Calculated properties

Compound  Space group  Case  Functional  Remark  Result
TlMnF4 (thallium manganese fluoride)  C2/c  -  r2SCAN+U  -  vibrational free energy (50 K) 43 meV/atom; vibrational free energy (100 K) 38 meV/atom; vibrational free energy (200 K) 19 meV/atom; vibrational free energy (298 K) -9 meV/atom; vibrational free energy (600 K) -137 meV/atom; vibrational free energy (1000 K) -363 meV/atom
YRe4Si2  P42/mnm  Ge substituting for Si, 1 in 8  r2SCAN  -  density of states within about 0.4 eV of the Fermi level 0.446 states/eV per atom
K3CuC4N4  R3c  -  r2SCAN+D3(BJ)-ATM  -  static dielectric constant 5.9
Ca2ZnN2 (calcium zinc nitride)  I4/mmm  -  r2SCAN  -  mean phonon frequency (Ca) 215 cm-1; mean phonon frequency (Zn) 186 cm-1; mean phonon frequency (N) 425 cm-1
glassy SiC1.258N0.968 (density 3.157 g/cm³)  -  -  r2SCAN+rVV10  a learned potential made the glass; this method failed its lab check; its conductivities tend to be low  Allen-Feldman thermal conductivity at 300 K 1.49 W/(m K); thermal diffusivity at 300 K 0.683 mm²/s
MgBe7S5Se3  P3m1  -  HSE06  -  onset of strong absorption (10 per μm) 5.738 eV; reflectance at 589 nm 15.49 %; refractive index at 589 nm 2.298; extinction coefficient at 589 nm 0.000; refractive index at 193 nm 3.624; extinction coefficient at 193 nm 0.625
PdSi64 (palladium silicide)  P-43m  -  r2SCAN  -  mean Bader charge (Pd) -0.41 e; mean Bader charge (Si) 0.01 e
SnP2Se6  R3  -  a photovoltaic cell's simulation (drift-diffusion, with HSE06's gap and AMSET on r2SCAN's bands)  -  cell efficiency in sunlight 12.12 %; fill factor in sunlight 75 %; short-circuit current per watt in sunlight 251 mA/W; open-circuit voltage in sunlight 0.64 V